We ran self-consistent phonons (a learned potential corrected by r²SCAN+rVV10, on DFT's structure as the potential relaxed it when warm) on Lu2Te3 [Fddd] and found that its onset temperature of phonon stability (SCPH, ML potential corrected to r²SCAN) is 0.0 K, its lowest static phonon frequency among unit-cell-doubling modes at 600 K from SCPH using an r²SCAN-corrected interatomic potential is 21 cm^-1, its static-limit frequency of the softest q = 0 optical phonon at 600 K from SCPH with a machine-learned force field corrected to r²SCAN is 33 cm^-1, its minimum static SCPH frequency in the supercell at 600 K with a machine-learned potential corrected to r2SCAN is 21 cm^-1, its SCPH vibrational entropy S_vib at 600 K (r2SCAN-corrected potential) is 313.0 J/(mol K) and its vibrational free energy at 600 K from SCPH with an r2SCAN-corrected potential is -233.1 meV per atom.

When orthorhombic BaCu3InS4 [Ama2] is calculated with self-consistent phonons (a learned potential corrected by r²SCAN, on DFT's structure as the potential relaxed it when warm), the onset temperature of phonon stability (SCPH, ML potential corrected to r²SCAN) is 0.0 K, the lowest static phonon frequency among unit-cell-doubling modes at 300 K from SCPH using an r²SCAN-corrected interatomic potential is 22 cm^-1, the static-limit frequency of the softest q = 0 optical phonon at 300 K from SCPH with a machine-learned force field corrected to r²SCAN is 30 cm^-1, the lowest optical phonon frequency at q = 0 in the static limit, if the mode is polar, at 300 K from SCPH with a machine-learned potential corrected to r2SCAN is 30 cm^-1, the minimum static SCPH frequency in the supercell at 300 K with a machine-learned potential corrected to r2SCAN is 22 cm^-1 and the SCPH vibrational entropy S_vib at 300 K (r2SCAN-corrected potential) is 326.7 J/(mol K).

When Cu2In2SiS6 [Cc] is calculated with self-consistent phonons (a learned potential corrected by r²SCAN, on DFT's structure as the potential relaxed it when warm), the onset temperature of phonon stability (SCPH, ML potential corrected to r²SCAN) is 0.0 K, the lowest static phonon frequency among unit-cell-doubling modes at 300 K from SCPH using an r²SCAN-corrected interatomic potential is 32 cm^-1, the static-limit frequency of the softest q = 0 optical phonon at 300 K from SCPH with a machine-learned force field corrected to r²SCAN is 39 cm^-1, the lowest optical phonon frequency at q = 0 in the static limit, if the mode is polar, at 300 K from SCPH with a machine-learned potential corrected to r2SCAN is 39 cm^-1, the minimum static SCPH frequency in the supercell at 300 K with a machine-learned potential corrected to r2SCAN is 32 cm^-1 and the SCPH vibrational entropy S_vib at 300 K (r2SCAN-corrected potential) is 349 J/(mol K).